First-principles data

Q: What does r²SCAN+rVV10 give for La<sub>2</sub>NI<sub>3</sub> [C2/m, No. 12]?
A: The rms displacement of I along the a axis at 298 K is 0.126 Å, the square root of the b-axis mean-square displacement of I at 298 K is 0.127 Å and the u<sub>rms</sub> of I along c at 298 K is 0.121 Å.

Task: estimate the r²SCAN+U result for MoHfCa<sub>2</sub>O<sub>6</sub> [P2<sub>1</sub>/c, No. 14].
Answer: rms displacement of Ca along the a axis at 298 K 0.082 Å, square root of the b-axis mean-square displacement of Ca at 298 K 0.078 Å, u<sub>rms</sub> of Ca along c at 298 K 0.088 Å, rms displacement of Hf along the a axis at 298 K 0.058 Å, square root of the b-axis mean-square displacement of Hf at 298 K 0.054 Å and u<sub>rms</sub> of Hf along c at 298 K 0.057 Å